Computed values

crystal; symmetry; case; method; remark; E_sol relative to the pure solute element [eV]
cubic ordered Sn0.125Ge0.875; P-43m; dilute Zn solute; r2SCAN meta-GGA; "it replaces Sn; with a chemical potential of 0.0 eV for the replaced atom"; 0.71
tetragonal distrontium rhodate; I4/mmm; dilute Fe solute; r2SCAN meta-GGA; "it replaces Rh; with a chemical potential of -1.28 eV for the replaced atom"; -3.60
orthorhombic cobalt diselenide; -; dilute Fe solute; r2SCAN meta-GGA; "it replaces Co; with a chemical potential of -1.01 eV for the replaced atom"; -0.78
2H-niobium diselenide; -; dilute W solute; r2SCAN+rVV10; "it replaces Nb; with a chemical potential of -2.67 eV for the replaced atom"; -1.27
hexagonal La2Zn6Ge3; P-62m; dilute Hf solute; r2SCAN meta-GGA; "it replaces La; with a chemical potential of -2.62 eV for the replaced atom"; 0.24
SrPdIn2; Cmcm; dilute Al solute; r2SCAN meta-GGA; "it replaces In; with a chemical potential of -0.63 eV for the replaced atom"; -0.43
cubic Sc2Co21B6; Fm-3m; dilute Au solute; r2SCAN meta-GGA; "it replaces Sc; with a chemical potential of -1.66 eV for the replaced atom"; 0.58
orthorhombic manganese monoboride; Cmcm; dilute substitutional Sr on the Mn site (Sr_Mn); r2SCAN meta-GGA; with a chemical potential of -0.82 eV for the replaced atom; 7.42